formula  symmetry  functional  result
Li2MgGeTe4  I-4, no. 82  HSE06  cell volume (16 atoms) 501.1 Å³; volume per atom 31.32 Å³
RbAc2CoO5  P4/mbm, no. 127  r2SCAN+U  unit cell volume 297.9 Å³; number of atoms in the cell 18; volume per atom 16.55 Å³
CsTlPtCl3Br3  R3m  PET-MAD-S 1.6 (machine-learned potential)  unit cell volume (hexagonal axes, Z = 3) 828.5 Å³
FeTiRuO6  P-31c  r2SCAN+U  volume of the conventional unit cell 187.0 Å³; number of formula units Z 2
Ca8In2O11  C2/m  r2SCAN  unit cell volume (Z = 4) 1126 Å³; volume per atom 13.41 Å³
Cd2SnGeP4  I-4, no. 82  r2SCAN+rVV10  unit cell volume 379.2 Å³; number of atoms in the cell 16
Pb3Se4  R-3m, no. 166  r2SCAN+rVV10  unit-cell volume (hexagonal axes) 590.9 Å³; number of atoms in the cell 21; volume per atom 28.14 Å³
ScGeSi  Cmcm, no. 63  PBEsol  conventional cell volume (Z = 4) 204.8 Å³; volume per atom 17.07 Å³
La6GeAs2Te3  C2/m, no. 12  r2SCAN+rVV10  volume of the conventional unit cell (24 atoms) 763.4 Å³; volume per atom 31.81 Å³
AlBNSb  R3m, no. 160  SevenNet-0 (machine-learned potential)  conventional cell volume (hexagonal axes, 12 atoms) 169.3 Å³
AcMg6In2  P4/mmm  r2SCAN  unit-cell volume (9 atoms) 230.9 Å³
MgRu2Sn  Fm-3m, no. 225  r2SCAN  unit cell volume (Z = 4) 248.8 Å³; volume per atom 15.55 Å³
NiAg  R-3m, no. 166  PBE  unit cell volume (hexagonal axes) 86.23 Å³; number of formula units Z 3
Y4Cu3AgSe8  P3m1  HSE06  volume of the unit cell 385.9 Å³; number of formula units Z 1
Ba2Pt2Ag  Immm, no. 71  r2SCAN  conventional cell volume 263.4 Å³; number of atoms in the cell 10
Ce3CuZn2Al3  P-62m, no. 189  PBE  cell volume V 188.3 Å³; number of formula units Z 1